Calculated properties

With r2SCAN meta-GGA, we obtain for Y7Zr (Fm-3m) an energy above hull of 121 meV/atom, a cohesive energy of 4.20 eV/atom, a states at Fermi level of 1.23 per eV per atom, an unenhanced Sommerfeld coefficient of 23.20 mJ/(mol K²) and a density of 4.60 g/cm³.

Calculations on Hf2TiAgC (P4/mmm, tetragonal) with r2SCAN meta-GGA yield an energy above hull of 94 meV/atom, a cohesive energy of 5.99 eV/atom, a states at Fermi level of 0.40 per eV per atom, an unenhanced Sommerfeld coefficient of 4.70 mJ/(mol K²), a density of 10.4 g/cm³ and a formation energy with spin-orbit coupling of -0.419 eV/atom.

Calculations on Ni12PtSb3 (P4/mmm) with r2SCAN meta-GGA yield an energy above hull of 55 meV/atom, a cohesive energy of 4.40 eV/atom, a states at Fermi level of 0.86 per eV per atom, an unenhanced Sommerfeld coefficient of 32.3 mJ/(mol K²), a density of 10.59 g/cm³ and a formation energy with spin-orbit coupling of -0.074 eV/atom.

With r2SCAN meta-GGA, we obtain for Sc4FeAl (C2/c, monoclinic) an energy above hull of 112 meV/atom, a cohesive energy of 4.19 eV/atom, a states at Fermi level of 0.87 per eV per atom, an unenhanced Sommerfeld coefficient of 12.30 mJ/(mol K²) and a density of 3.42 g/cm³.

With r2SCAN meta-GGA, we obtain for Li3Cr2US6 (C2/m, monoclinic) an energy above hull of 31 meV/atom, a cohesive energy of 4.34 eV/atom, a states at Fermi level of 0.07 per eV per atom, an unenhanced Sommerfeld coefficient of 1.9 mJ/(mol K²), a density of 4.35 g/cm³ and a formation energy with spin-orbit coupling of -1.427 eV/atom.

With r2SCAN meta-GGA, we obtain for ZrVIr (Amm2, orthorhombic) an energy above hull of 77 meV/atom, a cohesive energy of 6.50 eV/atom, a states at Fermi level of 0.59 per eV per atom, an unenhanced Sommerfeld coefficient of 4.20 mJ/(mol K²), a density of 11.18 g/cm³ and a formation energy with spin-orbit coupling of -0.679 eV/atom.

With r2SCAN meta-GGA, we obtain for IrZn4 (I4/m, tetragonal) an energy above hull of 38 meV/atom, a cohesive energy of 2.81 eV/atom, a states at Fermi level of 0.31 per eV per atom, an unenhanced Sommerfeld coefficient of 3.60 mJ/(mol K²), a density of 10.96 g/cm³ and a formation energy with spin-orbit coupling of -0.204 eV/atom.

Calculations on V5WMo4 (P4/mmm, tetragonal) with r2SCAN meta-GGA yield an energy above hull of 3 meV/atom, a cohesive energy of 5.50 eV/atom, a states at Fermi level of 0.65 per eV per atom, an unenhanced Sommerfeld coefficient of 15.4 mJ/(mol K²), a density of 9.54 g/cm³ and a formation energy with spin-orbit coupling of -0.116 eV/atom.

With r2SCAN meta-GGA, we obtain for YMgSn (Pnma) an energy above hull of 41 meV/atom, a cohesive energy of 3.67 eV/atom, a states at Fermi level of 0.46 per eV per atom, an unenhanced Sommerfeld coefficient of 3.27 mJ/(mol K²), a density of 5.06 g/cm³ and a formation energy with spin-orbit coupling of -0.638 eV/atom.

Calculations on Ti2CrCo (Fm-3m, cubic) with r2SCAN meta-GGA yield an energy above hull of 99 meV/atom, a cohesive energy of 4.50 eV/atom, a states at Fermi level of 1.01 per eV per atom, an unenhanced Sommerfeld coefficient of 9.52 mJ/(mol K²) and a density of 6.10 g/cm³.

With r2SCAN meta-GGA, we obtain for Ni2FeAl (I4/mmm, tetragonal) an energy above hull of 48 meV/atom, a cohesive energy of 4.74 eV/atom, a states at Fermi level of 1.02 per eV per atom, an unenhanced Sommerfeld coefficient of 9.64 mJ/(mol K²) and a density of 7.16 g/cm³.

With r2SCAN+rVV10, we obtain for Ba5RhSb2 (Pbam, orthorhombic) an energy above hull of 0.0 meV/atom, a cohesive energy of 3.76 eV/atom, a states at Fermi level of 0.20 per eV per atom, an unenhanced Sommerfeld coefficient of 3.68 mJ/(mol K²), a density of 5.58 g/cm³ and a formation energy with spin-orbit coupling of -0.944 eV/atom.

With r2SCAN meta-GGA, we obtain for MoRh2Ir (Ama2, orthorhombic) an energy above hull of 0.0 meV/atom, a cohesive energy of 6.21 eV/atom, a states at Fermi level of 0.72 per eV per atom, an unenhanced Sommerfeld coefficient of 6.84 mJ/(mol K²), a density of 14.52 g/cm³ and a formation energy with spin-orbit coupling of -0.305 eV/atom.

With r2SCAN+rVV10, we obtain for Rb3Ag2PdCl9 (P-3m1) an energy above hull of 0.0 meV/atom, a cohesive energy of 3.07 eV/atom, a states at Fermi level of 0.17 per eV per atom, an unenhanced Sommerfeld coefficient of 6.1 mJ/(mol K²) and a density of 3.93 g/cm³.

Calculations on LuNiP (P63/mmc) with r2SCAN meta-GGA yield an energy above hull of 0.0 meV/atom, a cohesive energy of 5.41 eV/atom, a states at Fermi level of 0.38 per eV per atom, an unenhanced Sommerfeld coefficient of 2.70 mJ/(mol K²) and a density of 9.23 g/cm³.

Calculations on In5Sn2Bi5 (C2/m) with r2SCAN+rVV10 yield an energy above hull of 120 meV/atom, a cohesive energy of 2.65 eV/atom, a states at Fermi level of 0.52 per eV per atom, an unenhanced Sommerfeld coefficient of 14.9 mJ/(mol K²), a density of 8.91 g/cm³ and a formation energy with spin-orbit coupling of 0.084 eV/atom.